Calculated properties

Within r2SCAN, Ti6In2H (titanium indium hydride) [Fm-3m] is found to have an energy above hull (E_hull) of 6 meV/atom, a cohesive energy per atom of 4.18 eV/atom, a density of states at the Fermi level of 0.75 per eV per atom, a bare linear specific-heat coefficient γ_b of 15.93 mJ/(mol K²) and a density of 5.92 g cm⁻³.